Calculations on LiFePO4 in Pnma, No. 62 with r²SCAN0 yield a volume of the conventional unit cell of 285.0 Å³ and a number of atoms in the cell of 28.
With PET-OMat-S (machine-learned potential), we obtain for TiRu2 in Cmmm a cell volume V (Z = 4) of 174.2 Å³.
With r²SCAN, we obtain for CdSc2Zr in P4/mmm, No. 123 a unit cell volume (Z = 1) of 91.73 Å³.
With WC, we obtain for TaCoSi in F-43m a cell volume of 173.5 Å³ and a number of formula units Z of 4.
Calculations on LiNi2Ge in Immm with HISS yield a unit cell volume of 87.08 Å³, a number of formula units Z of 2 and a volume per atom of 10.88 Å³.
With Stillinger-Weber (force field), we obtain for Cd4HgSTe4 in R3m a unit cell volume (hexagonal axes) of 958.2 Å³ and a number of formula units Z of 3.
Calculations on WGeSi in I4mm, No. 107 with PET-OMat-S (machine-learned potential) yield a unit-cell volume (Z = 2) of 87.20 Å³.
Calculations on BaSr3Br4I4 in I4mm, No. 107 with r²SCAN yield a unit cell volume of 868.0 Å³, a number of formula units Z of 2 and a volume per atom of 36.17 Å³.
Calculations on beta-CuAlO2 with GGA-PBEsol yield a conventional cell volume of 174.4 Å³ and a number of atoms in the cell of 16.
Calculations on Zr2GeO2 in P-1, No. 2 with r²SCAN yield a conventional cell volume (Z = 16) of 1198 Å³.
With r²SCAN, we obtain for ZrCoSi in Pnma, No. 62 a unit cell volume of 177.2 Å³ and a number of formula units Z of 4.
With r²SCAN, we obtain for RbFeUS3 in Cmcm a unit cell volume (Z = 4) of 609.1 Å³ and a volume per atom of 25.38 Å³.
With GGA-PBEsol, we obtain for AuAlSTe in I2_12_12_1, No. 24 a cell volume of 394.9 Å³ and a number of formula units Z of 4.
Calculations on MnAu4 in I4/m, No. 87 with PET-OMat-S (machine-learned potential) yield a unit cell volume of 172.9 Å³ and a number of atoms in the cell of 10.
With r²SCAN+rVV10, we obtain for Li2B2Se5 in C2/c, No. 15 a volume of the conventional unit cell (36 atoms) of 658.1 Å³.
Calculations on La2AgAu in R3m, No. 160 with r²SCAN yield a cell volume (hexagonal axes) of 368.7 Å³ and a number of formula units Z of 3.
Calculations on Mg2Zr5Pt in I4/mcm, No. 140 with r²SCAN yield a cell volume V of 708.8 Å³ and a number of formula units Z of 4.
With r²SCAN, we obtain for HfAs in Fm-3m, No. 225 a unit cell volume (8 atoms) of 157.4 Å³.
Calculations on SrCuAsF in P4/nmm with r²SCAN+rVV10 yield a cell volume (8 atoms) of 142.6 Å³ and a volume per atom of 17.82 Å³.
Calculations on Zr2V3Al in P6_3/mmc, No. 194 with r²SCAN yield a unit cell volume of 210.4 Å³ and a number of atoms in the cell of 12.
Calculations on Hf4RhIn in P4/mmm with vdW-DF3-opt2 yield a volume of the conventional unit cell (6 atoms) of 120.4 Å³.
With PET-MAD-S 1.6 (machine-learned potential), we obtain for Ta3Te4 in P63/m a cell volume V of 362.7 Å³ and a number of formula units Z of 2.
With GGA-PBE, we obtain for SnSi3 in Pmma, No. 51 a unit cell volume of 189.8 Å³ and a number of formula units Z of 2.
Calculations on K3Pd8Hg in R3m, No. 160 with r²SCAN yield a unit cell volume (hexagonal axes, 36 atoms) of 713.9 Å³.